Computed values

Compound & Symmetry & Functional & Bandgap calculated with the HSE06 hybrid functional [eV] \\
\hline
Cs$_{2}$P$_{2}$Se$_{6}$ & Immm & HSE06 & 1.81 \\
cobalt(II) orthovanadate & R-3m & HSE06 & 3.23 \\
Al$_{3}$Fe$_{2}$NaO$_{9}$ & P-3 & HSE06 & 2.59 \\